Computed values

1. LaCoZn₂ (Cmcm): r²SCAN + spin-orbit coupling orbital moments (spins along c, La) -0.002 μB, orbital moments (spins along c, Co) 0.053 μB
2. TiV₃ (Cmcm): r²SCAN + spin-orbit coupling orbital moments (spins along c, Ti) -0.006 μB